Simulation summary

Compound & Space group & System & Functional & Change in total cell magnetisation on addition of one helium atom [Bohr magnetons] \\
\hline
Gd4Pt2N & Fd-3m & interstitial He & DFT-r2SCAN & 1.1 \\